{"compound": "rhombohedral thallium indium selenide (TlInSe2)", "space_group": "#166", "system": "Va_In^{0} center", "method": "r2SCAN", "total magnetic moment change ΔM upon vacancy formation [μ_B]": 0.00}